Simulation summary

Ga2AlN2Sb (P3m1)
functional: SevenNet-0 (machine-learned potential)
volume of the conventional unit cell (Z = 1): 98.82 Å³

Ca₂Au₄InGe₃ (P-4m2)
functional: r²SCAN
unit cell volume (10 atoms): 212.3 Å³

antiperovskite Co₃ZnN
functional: MACE-MPA-0 (machine-learned potential)
volume of the conventional unit cell: 51.95 Å³
number of formula units Z: 1

Sc₆O₆SeS₂ (P-31m)
functional: MACE-MPA-0 (machine-learned potential)
cell volume: 211.3 Å³
number of atoms in the cell: 15

CrMoB₈ (C2/m)
functional: GGA-PBEsol
unit cell volume (20 atoms): 157.0 Å³

RbTmO₂ (R-3m)
functional: PET-OMat-S (machine-learned potential)
cell volume (hexagonal axes, 12 atoms): 202.4 Å³

BeGeN₂ (Pna2₁)
functional: r2SCANh
conventional cell volume (16 atoms): 145.9 Å³
volume per atom: 9.120 Å³

CdSnO₂ (Pmm2)
functional: PET-OMat-S+D3(BJ) (machine-learned potential)
volume of the unit cell: 204.4 Å³
number of atoms in the cell: 12